{"formula": "TaAu2Cu", "sg": "P4mm, #99", "case": "(110) surface plane, 4.1 Å thick film", "xc": "hybrid DFT (HSE06)", "density of states within about 0.2 eV of the Fermi level [states/eV per atom]": 0.606}
{"formula": "SrZnSnSe4", "sg": "Ama2", "xc": "r2SCAN+rVV10 and r2SCAN", "strongest Raman line [cm-1]": 196, "strongest Raman line percent of area": 43, "strongest Raman line efficiency [×10⁻⁹ per cm per sr]": 5100, "total Raman efficiency [×10⁻⁹ per cm per sr]": 12000, "mean electronic permittivity": 6.13}
{"formula": "Mg4RhPdGe2", "sg": "P-6m2, #187", "xc": "DFT (r2SCAN)", "nearest neighbours (Pd–Ge) [Å]": 2.50, "nearest neighbours (Rh–Ge) [Å]": 2.50, "nearest neighbours (Mg–Mg) [Å]": 2.81, "nearest neighbours (Mg–Rh) [Å]": 2.86}
{"formula": "PdSiTe2", "sg": "I-42d, #122", "case": "(111) surface plane", "xc": "r2SCAN+rVV10", "surface energy [J/m2]": 0.29}
{"formula": "apatite-type Ba10(PO4)6S", "xc": "DFT (r2SCAN)", "bulk modulus [GPa]": 66}
{"formula": "Mn2Al2Sb", "sg": "C2/m, #12", "xc": "DFT (r2SCAN)", "net moment [μB/atom]": 0.00}
{"formula": "AgScSnO4", "sg": "I-4, #82", "xc": "SevenNet-l3i5 (machine-learned potential)", "lowest optical phonon at the zone centre (negative if imaginary) [cm⁻¹]": 48.59}
{"formula": "TiNiGa deposited on 3C-SiC (001)", "xc": "r2SCAN with HSE06 band edges", "remark": "this method failed its lab check", "electron barrier [eV]": 0.12, "hole barrier [eV]": 2.11}
{"formula": "MoC4O4F6", "sg": "P-1, #2", "xc": "r2SCAN+U+rVV10", "mean on site force constant (Mo) [N/m]": 273, "mean on site force constant (C) [N/m]": 855, "mean on site force constant (O) [N/m]": 439, "mean on site force constant (F) [N/m]": 283}
{"formula": "Al4SbAs3", "sg": "P-43m", "xc": "hybrid DFT (HSE06)", "electronic permittivity": 8.71, "refractive index": 2.95, "birefringence": 0.000, "reflectance below the gap": 0.244, "electronic polarisability [Å³ per formula unit]": 33.4}
{"formula": "SrCrF4", "sg": "I4/mcm, #140", "case": "neutral missing fluorine atom (V_{F}), 24-atom simulation cell", "xc": "LAK", "net spin moment of the cell [μB]": 17, "largest spin moment on one atom [μB]": 4.121}
{"formula": "K2NbCl4F2", "sg": "C2/m", "xc": "r2SCAN+rVV10", "net moment [μB/atom]": 0.00}